a dielectric-dependent hybrid+SOC gives the β-Al0.25Ga1.75O3/β-Al1.25In0.5Ga0.25O3 heterojunction on a (−201) β-Al0.25Ga1.75O3 substrate an electron barrier from the first layer into the second of 0.417 eV, a calculated first layer's gap of 5.31 eV and a calculated second layer's gap of 5.58 eV.

LDA gives rock-salt GaTe (space group Fm-3m) (+6.75% shear strain between [001] and [110]) a lowest optical phonon at the zone centre (negative if imaginary) of 86.03 cm⁻¹.

r²SCAN+rVV10 gives SiS (space group Cmc2_1, No. 36) a highest phonon frequency of 597 cm-1, a mean phonon frequency of 305 cm-1, a Debye temperature of the mean phonon frequency of 585 K, a widest phonon gap of 0 cm-1, a zero point energy of 56.7 meV/atom and an isochoric specific heat at 298 K of 0.671 J/(g K).

r²SCAN+SOC gives free holes in Rh3LaSi2 (space group P6/mmm, No. 191) (remark: The undoped crystal's own electrons and holes change the coefficient by 10 μV/K or more up to 10²¹ per cm³ at 300 K, up to 10²¹ at 600 K and up to 10²¹ at 900 K, and the second set's often at heavier doping and lower temperature too. Those values, of which some even have their sign reversed, hang on the overlap, and on giving electrons and holes the same relaxation time) a Seebeck coefficient at 300 K (doping 1e+18 per cm³) of 1 μV/K, a Seebeck coefficient at 300 K (doping 1e+19 per cm³) of 1 μV/K, a Seebeck coefficient at 300 K (doping 1e+20 per cm³) of 2 μV/K and a Seebeck coefficient at 300 K (doping 1e+21 per cm³) of 3 μV/K.

r2SCAN gives LaNiIr (space group C2/m) a states at the Fermi level per eV per atom of its element (La 5d) of 0.37, a states at the Fermi level per eV per atom of its element (La 4f) of 0.041, a states at the Fermi level per eV per atom of its element (Ni 3d) of 0.30 and a states at the Fermi level per eV per atom of its element (Ir 5d) of 0.42.

r2SCAN predicts that Zn9Pt2Sr3 (space group Immm, No. 71) has a states at the Fermi level of 0.39 per eV per atom.

r²SCAN+rVV10 gives Ti5Si3 (10-10)/Y2O3 (110) a shortest distance across of 1.92 Å and an interface dipole of 2.63 eV.

PET-MAD-S 1.6 (machine-learned potential) gives Bi2O2Te (space group I4/mmm) (remark: without LO-TO splitting) a top optical phonon of 394 cm-1.

HSE06 gives TlScGeI6 (space group P312, No. 149) a calculated band gap of 3.0 eV.

r2SCAN predicts that InPdLa (space group Pnma, No. 62) has an interband ε2 (0.5 eV) of 44, an interband ε2 (0.75 eV) of 40, an interband ε2 (1 eV) of 41, an interband ε2 (1.25 eV) of 37, an interband ε2 (1.5 eV) of 29 and an interband ε2 (2 eV) of 19.

strained cells' levels (r²SCAN, without spin-orbit coupling) predicts that Sn2Be2AsP3 (space group C2, No. 5) has a holes' deformation potential of 2.5 eV.

r2SCAN gives BaMgPt2Si2 (space group P-3m1) an energy of formation of -0.9 eV/atom.

r2SCAN gives LaRh2 on AlGaN2(000-1) an interface energy of 1.33 J/m².

r2SCAN predicts that Sn2Nb5Ti (space group P-4m2, No. 115) has a plasma frequency of 2.66 eV, a rms Fermi velocity of 1.98 ×10⁵ m/s, a resistivity times mean free path of 15.3 ×10⁻¹⁶ Ω m², a lowest plasma frequency of 2.43 eV, a highest plasma frequency of 3.07 eV and a resistivity times mean free path along best axis of 12.2 ×10⁻¹⁶ Ω m².

r²SCAN with HSE06 band edges gives the point defect Ge_i in Zr3GeO8 (space group I-42m, No. 121) (in the growth that favours it most) (remark: further charges may be stable) a formation energy with Fermi level at valence band top (charge -2) of 15.50 eV, a formation energy with Fermi level at valence band top (charge -3) of 20.63 eV and a formation energy with Fermi level at valence band top (charge -4) of 25.57 eV.

r²SCAN+rVV10 predicts that BiIn2 (space group Cmcm, No. 63) has a width of hyperbolic range of 0.00 eV and a mean interband ε2 from 800 to 2500 nm of 60.